Calculated properties

Measurements on CdTe (F-43m) find a defect level above the valence band of 108 meV (for Ag, acceptor, substitutional, photoluminescence) and a defect level above the valence band of 0.107 eV (for Ag, acceptor, Cd site). When the Ag<sub>Cd</sub> defect in cadmium telluride (space group P6<sub>4</sub>22) is calculated with r2SCAN+rVV10 with HSE06 band edges, the E(0/-) - E<sub>VBM</sub> is 0.01 eV and the E<sub>CBM</sub> - E(0/-) is 0.91 eV.
We ran r²SCAN on Ga<sub>9</sub>Rh<sub>2</sub>Y<sub>3</sub> (space group Immm) and found that its atomic volume is 17.6 A^3/atom.